First-principles data

r2SCAN+U run on monoclinic Cl6 Co1 Li1 W1 (space group P2, No. 3) finished: V/N = 23.3 A^3/atom
BLYP+D3 run on GaAl2Sb2As (space group I-4m2) finished: V/N = 28.4 A^3/atom